[r2SCAN with HSE06 band edges] monoclinic YCo3O6 in C2/m, O vacancy, Wyckoff position 8j (0.23, 0.33, 0.69): transition level above valence band (+1/0) = 1.63 eV, transition level below conduction band (+1/0) = 2.54 eV, transition level above valence band (0/-1) = 3.02 eV, transition level below conduction band (0/-1) = 1.15 eV, transition level above valence band (-1/-2) = 3.59 eV, transition level below conduction band (-1/-2) = 0.58 eV
[HSE06] 2H-MoSeS in P63mc, S antisite on the Mo site (remark: further charges may be stable): transition level above valence band (0/-1) = 0.81 eV, transition level below conduction band (0/-1) = 0.55 eV
[HSE06] chalcopyrite Ga0.5Al0.5As, interstitial Al (remark: further charges may be stable): transition level above valence band (+1/0) = 2.05 eV, transition level below conduction band (+1/0) = 0.03 eV
[HSE06] burpalite (Na2CaZrSi2O7F2), O vacancy, Wyckoff 4e, x = 0.13, y = 0.52, z = 0.23 (remark: further charges may be stable): transition level above valence band (+2/0) = 3.75 eV, transition level below conduction band (+2/0) = 2.98 eV
[DD-RSH-CAM] tetragonal AgCd2InS4 in I-42m, Ag vacancy (remark: further charges may be stable): transition level above valence band (+1/-1) = 0.53 eV, transition level below conduction band (+1/-1) = 1.77 eV
[DD-RSH-CAM] triclinic Mg2V2O7 in P-1, H interstitial defect: transition level above valence band (+1/0) = 2.66 eV, transition level below conduction band (+1/0) = 3.88 eV, transition level above valence band (0/-1) = 3.33 eV, transition level below conduction band (0/-1) = 3.21 eV
[r2SCAN+rVV10 with HSE06 band edges] CuScSb2S5 in Cmc21, Mg on Sc's site (remark: further charges may be stable): transition level above valence band (0/-1) = 0.06 eV, transition level below conduction band (0/-1) = 1.51 eV
[r2SCAN+rVV10 with HSE06 band edges] SnPO3F in P21/c, C on O's site, site 4e at 0.31 0.19 0.54: transition level above valence band (+2/+1) = 0.39 eV, transition level below conduction band (+2/+1) = 4.07 eV, transition level above valence band (-1/-2) = 2.63 eV, transition level below conduction band (-1/-2) = 1.82 eV
[r2SCAN+rVV10 with HSE06 band edges] tetragonal Ca5Bi3F in I4/mcm, Bi vacancy, Wyckoff site 8h, x = 0.34, y = 0.84, z = 0 (remark: further charges may be stable): transition level above valence band (+2/+1) = 0.05 eV, transition level below conduction band (+2/+1) = 0.38 eV, transition level above valence band (+1/0) = 0.42 eV, transition level below conduction band (+1/0) = 0.01 eV
[HSE06] cubic Sc2O3, oxygen–scandium divacancy (V(O)–V(Sc)): transition level above valence band (-1/-2) = 4.65 eV, transition level below conduction band (-1/-2) = 1.05 eV, transition level above valence band (-2/-3) = 5.42 eV, transition level below conduction band (-2/-3) = 0.28 eV
[r2SCAN] a-O0.4545Hf0.1818Si0.1818N0.1818, Os on the Hf site, average over sites (remark: the same calculation in HSE06 failed its lab check in oxides; a learned potential made the glass): transition level above valence band (+2/+1) = 0.70 eV, transition level above valence band (+1/0) = 1.39 eV, transition level above valence band (0/-1) = 1.84 eV, transition level above valence band (-1/-2) = 2.41 eV, transition level above valence band (+2/0) = 1.05 eV, transition level above valence band (0/-2) = 2.13 eV
[r2SCAN with HSE06 band edges] alpha-Si3N4, B on the Si site, 6c site (0.09, 0.83, 0.29): transition level above valence band (0/-1) = 1.27 eV, transition level below conduction band (0/-1) = 4.87 eV
[HSE06] monoclinic Li4InAsO6 in C2, N on the O site, 4c site (0.22, 0.3, 0.73): transition level above valence band (+1/0) = 1.02 eV, transition level below conduction band (+1/0) = 3.87 eV, transition level above valence band (0/-1) = 2.27 eV, transition level below conduction band (0/-1) = 2.62 eV
[HSE06] orthorhombic CdBeS2 in Pna21, Cd antisite on the S site, site 4a: 0.05 0.6 0.66 (remark: further charges may be stable): transition level above valence band (+2/+1) = 2.21 eV, transition level below conduction band (+2/+1) = 1.38 eV, transition level above valence band (+1/0) = 2.55 eV, transition level below conduction band (+1/0) = 1.04 eV, transition level above valence band (0/-1) = 3.24 eV, transition level below conduction band (0/-1) = 0.36 eV
[r2SCAN+rVV10 with HSE06 band edges] orthorhombic Sr3AlAs3 in Cmce, H interstitial defect: transition level above valence band (+1/-1) = 1.03 eV, transition level below conduction band (+1/-1) = 0.55 eV
[r2SCAN+rVV10 with HSE06 band edges] orthorhombic BaSc2Te4 in Pnma, interstitial Te (remark: further charges may be stable): transition level above valence band (0/-2) = 1.00 eV, transition level below conduction band (0/-2) = 0.04 eV